Computed values

compound	space group	functional	result
TiPSe	Immm, orthorhombic	r²SCAN	volume of the conventional unit cell 199.8 Å³; number of atoms in the cell 12
SiC	P6₃, hexagonal	HSE	unit-cell volume 298.2 Å³; number of atoms in the cell 28
SrSnSSe	P4/mmm, tetragonal	LDA	conventional cell volume (Z = 1) 103.9 Å³
GaAlSe₂	R3m, rhombohedral	r2SCAN+rVV10	unit cell volume (hexagonal axes) 297.1 Å³; number of atoms in the cell 12
CoTi₂O₄	Fd-3m, cubic	PBE+U	unit cell volume (56 atoms) 619.4 Å³; volume per atom 11.06 Å³
cubic InN	-	TPSS	cell volume (Z = 4) 128.2 Å³
CdTe₅	P2/m, monoclinic	GGA-PBEsol	unit cell volume 181.1 Å³; number of formula units Z 1; volume per atom 30.18 Å³
Ba₃WS₆	Fm-3m, cubic	GGA-PBEsol	unit-cell volume (Z = 4) 1122 Å³
Cr₃Ta₈O₂₄	Imm2, orthorhombic	r2SCAN+U	conventional cell volume 816.9 Å³; number of formula units Z 2; volume per atom 11.67 Å³
NiAsO₃	P1, triclinic	HSE	unit cell volume (Z = 2) 120.5 Å³
WSi₂C₃	Imm2, orthorhombic	GGA-PBEsol	volume of the unit cell 134.0 Å³; number of atoms in the cell 12
La₅Tl₃	P6₃/mcm, hexagonal	GGA-PBE	conventional cell volume (Z = 2) 557.1 Å³
HgIr2Se4	Fd-3m	r2SCANh	unit-cell volume (56 atoms) 1227 Å³
CaIn₂S₄	P-3m1, trigonal	LDA	volume of the unit cell (Z = 1) 170.3 Å³; volume per atom 24.33 Å³
Rb2SrSn2S4	C2/m	r²SCAN	unit cell volume (Z = 2) 550.2 Å³; volume per atom 30.57 Å³
Mo₂GeSi₃	Amm2, orthorhombic	SevenNet-0 (machine-learned potential)	volume of the conventional unit cell 168.9 Å³; number of formula units Z 2
cubic perovskite CsCaF₃	Pm-3m, cubic	GGA-PBEsol	conventional cell volume (5 atoms) 90.59 Å³
YScMg6	P4/mmm	PET-MAD-S 1.6 (machine-learned potential)	conventional cell volume 194.9 Å³; number of formula units Z 1
Cd2Zn2S3Te	P3m1	GGA-PBEsol	unit cell volume (8 atoms) 191.3 Å³
Mn₂TiO₆	P-31m, trigonal	r2SCAN+U	unit cell volume (9 atoms) 85.59 Å³; volume per atom 9.510 Å³
Ba2OIBr	Ima2	r2SCAN+rVV10	volume of the unit cell 666.0 Å³; number of atoms in the cell 20
FeO	Fm-3m, cubic	GGA-PBE	conventional cell volume 80.03 Å³; number of atoms in the cell 8
SnNb₃C₂Ge₂	P3m1, trigonal	PET-OMAD-S (machine-learned potential)	cell volume 138.9 Å³; number of formula units Z 1; volume per atom 17.37 Å³
Y₆HfN₆F₂	R-3m, rhombohedral	r2SCAN+rVV10	unit cell volume (hexagonal axes, 45 atoms) 622.8 Å³; volume per atom 13.84 Å³